Q: What does r²SCAN give for Zr<sub>2</sub>NbB<sub>6</sub> [R-3m]?
A: The DOS within ~0.4 eV of E<sub>F</sub> is 0.187 states/eV per atom.

Task: estimate the LAK result for AlB2-type HfB2 [P6/mmm].
Answer: DOS within ~0.4 eV of E<sub>F</sub> 0.084 states/eV per atom

Q: What does LDA give for Nb<sub>2</sub>VB<sub>6</sub> [R-3m]?
A: The DOS within ~0.4 eV of E<sub>F</sub> is 0.402 states/eV per atom and the alloy formation enthalpy from the P6/mmm parent compounds NbB<sub>2</sub> and VB<sub>2</sub> is 33.13 meV per atom.

Task: estimate the GGA-PBE result for Pd [Fm-3m] (remark: doubtful).
Answer: DOS within ~0.4 eV of E<sub>F</sub> 1.676 states/eV per atom